Simulation summary

Within r2SCAN+U, Co3CrO8 (#9) is found to have a shortest Co–O bond length of 1.83 angstrom and a shortest Cr–O bond length of 1.86 angstrom.

AuSn2P (R-3m) was studied in r²SCAN, where its total magnetic moment per atom equals 0.00 μ_B/atom.

Within r2SCAN+rVV10, CrPS3Se (#12) is found to have an energy of exfoliation of 17.7 meV/Å², an exfoliation energy E_exf of 60 meV per atom, a monolayer E_vac − E_VBM of 6.05 eV and a χ (monolayer) of 4.68 eV.

Within HSE06, Mg8Al11Sn8As27 (I-4) is found to have a theoretical minimum vertical gap between the valence and conduction bands of 0.76 eV and a theoretical band gap with SOC of 0.68 eV.